Computed values

| Formula | Symmetry | Functional | Result |
|---|---|---|---|
| wurtzite magnesium sulfide | P6$_{3}$mc, hexagonal | r2SCAN meta-GGA | unit-cell volume (4 atoms) 90.72 Å³ |
| monoclinic CaH$_{4}$S$_{2}$Br$_{2}$ | C2/m, monoclinic | r2SCAN meta-GGA | unit-cell volume 390.3 Å³; number of atoms in the cell 18 |